Task: estimate the r2SCAN result for tetragonal GaPd3Sr2Si4 (P-4m2).
Answer: unscreened plasma energy of free electrons 4.94 eV, least unscreened plasma energy over polarisations 3.34 eV, lowest plasmon 14.73 eV, plasmonic quality −ε1/ε2 at 633 nm 0.37, sunlight absorbed by an opaque piece 38 % and daylight through a 10 nm film 35 %

Q: What does r2SCAN give for monoclinic Pd8SiTe2 (C2/m)?
A: The plasma frequency is 3.53 eV, the rms Fermi velocity is 4.74 ×10⁵ m/s, the resistivity times mean free path is 20.3 ×10⁻¹⁶ Ω m², the lowest plasma frequency is 2.82 eV, the highest plasma frequency is 3.91 eV and the resistivity times mean free path along best axis is 16.1 ×10⁻¹⁶ Ω m².

Task: estimate the r2SCAN+rVV10 result for KNaMg2F6 (Fm-3m).
Answer: energy of formation -3.56 eV per atom

Task: estimate the PBEsol result for tetragonal Au2Sr2Sb (P4/mbm).
Answer: volume 26.6 Å³ per atom